[r2SCAN] ordered Mg0.5Zn0.5O [P3m1, trigonal], +4.5% [0001] uniaxial strain: electron band mass = 0.28 mₑ
[PBEsol] luzonite-type Al0.25Ga0.75As: volume = 23 Å³/atom
[r2SCAN+rVV10] ordered In0.5Al0.5SiSe3 [P1, triclinic]: theoretical band-gap energy = 2.7 eV
[r2SCAN] YRu2P2 [I4/mmm, tetragonal]: density ρ = 7.52 g/cm^3, formation energy with respect to competing phases = -24 meV atom⁻¹, cohesive energy = 5.83 eV per atom, density of states at the Fermi level = 0.38 per eV per atom